Calculated properties

Formula & Space group & Functional & Plasma frequency [eV] & Rms Fermi velocity [×10⁵ m/s] & Resistivity times mean free path [×10⁻¹⁶ Ω m²] & Lowest plasma frequency [eV] & Highest plasma frequency [eV] & Resistivity times mean free path along best axis [×10⁻¹⁶ Ω m²] \\
\hline
SrCuSn6 & P4/mmm & DFT (r2SCAN) & 4.97 & 8.12 & 17.4 & 4.92 & 5.08 & 15.9 \\
Ca2Fe3Al9 & C2/c, No. 15 & DFT (r2SCAN) & 2.18 & 2.56 & 28.9 & 1.57 & 2.52 & 22.7 \\
LaYTe6 & Amm2, No. 38 & r²SCAN+rVV10 & 5.87 & 14.5 & 21.2 & 0.54 & 7.26 & 13.9 \\
Sr2AgZnN & P21/m, No. 11 & DFT (r2SCAN) & 2.65 & 4.33 & 33.3 & 1.44 & 3.83 & 17.9 \\